First-principles data

Compound	Symmetry	Case	Functional	Result	observed
CaSnTeO6	P-31c, no. 163	conduction electrons	r2SCAN+SOC	Seebeck coefficient α for a doping density of 1e+18/cm³ at 600 K -477 μV/K; Seebeck coefficient α for a doping density of 1e+19/cm³ at 600 K -283 μV/K; Seebeck coefficient α for a doping density of 1e+20/cm³ at 600 K -115 μV/K	-
YNiAl4	Cmcm, no. 63	-	DFT (r2SCAN)	resistivity at 300 K with current parallel to a 12 μΩ·cm; electrical resistivity along the b axis at 300 K 40 μΩ·cm; ρ_c(300 K) 17 μΩ·cm	-
La2NICl2	C2/m	-	r2SCAN+rVV10	occupation n_5d per La atom 1.6; mean energy of the filled lanthanum 5d states measured from the valence band edge -2.30 eV; occupation n_4f per La atom 0.2; mean energy of the filled lanthanum 4f states measured from the valence band edge -1.27 eV; occupation n_2p per N atom 3.9; mean energy of the filled nitrogen 2p states measured from the valence band edge -0.79 eV	-
HfAuAg	I4mm, no. 107	point defect Vac(Hf)⁰, 27-atom cell	DFT (r2SCAN)	average nearest-neighbor outward relaxation at the defect site -0.048 Å; largest atomic shift in the host crystal 0.219 Å	-
Fe2Pd3Ni3	Pmmm	Zn substituting for Ni (site 2 of 3), 1 in 12	DFT (r2SCAN)	substitution energy -0.3 eV	-
As2Se3	P-3m1, no. 164	-	GW (G₀W₀@r2SCAN)	theoretical bandgap 0.8 eV	As2Se3 (amorphous): optical gap = 1.76 eV (Tauc plot)
C16H14N2O10	P-1	-	r2SCAN+rVV10	splitting of the top two valence bands 0.44 eV	-
Au5Zn	P4/mmm, no. 123	-	DFT (r2SCAN)	⟨V_Bader⟩(Au) 18.1 Å³; ⟨V_Bader⟩(Zn) 11.0 Å³	-
anti-CdCl2-type Cs2O	R-3m, no. 166	point defect Sr(Cs)	r2SCAN+rVV10 with HSE06 band edges	(0/+1) charge transition level above the VBM 1.73 eV; (0/+1) charge transition level below the CBM 0.53 eV	-
Ba5Nb2O9(O2)	C2/c, no. 15	free holes	HSE06+SOC	Seebeck coefficient α for a doping density of 1e+18/cm³ at 600 K 705 μV/K; Seebeck coefficient α for a doping density of 1e+19/cm³ at 600 K 507 μV/K; Seebeck coefficient α for a doping density of 1e+20/cm³ at 600 K 308 μV/K; Seebeck coefficient α for a doping density of 1e+21/cm³ at 600 K 105 μV/K	-
Ta3TeBr4Cl3	P3m1, no. 156	-	r2SCAN+rVV10 shifted to the HSE06 gap	theoretical onset energy in excess of the band gap E_g 0.00 eV; photon energy hν at the 10 per micron onset of direct absorption 1.91 eV; direct contribution to the absorption coefficient at 589 nm 4.7 per μm; theoretical maximum power conversion efficiency of a 0.5 μm thick solar cell from direct absorption 26.8 %	-
Y2MnNi4Ge3	P-4m2, no. 115	-	DFT (r2SCAN)	largest magnetic moment from the spin density integrated over an atomic sphere 3.58 μ_B	-
WMoSe4	Cmm2, no. 35	point defect Se(W)	hybrid DFT (HSE06)	(-1/0) charge transition level above the VBM 0.66 eV; (-1/0) charge transition level below the CBM 0.83 eV; (-2/-1) charge transition level above the VBM 1.40 eV; (-2/-1) charge transition level below the CBM 0.10 eV	-
Sc2SO6	P212121, no. 19	-	DFT (r2SCAN)	net magnetic moment μ 0.0 μB per atom	-
ZrNiCuAl	F-43m, no. 216	-	DFT (LDA)	minimum optical phonon frequency ω_min at the Γ point (imaginary modes negative) 123.4 cm⁻¹	-
Sr2P2Se6	P21/c	neutral Sr vacancy, Sr-rich	r2SCAN+rVV10	formation energy before relaxation 7.67 eV; change in total magnetization 1.9 μ_B	-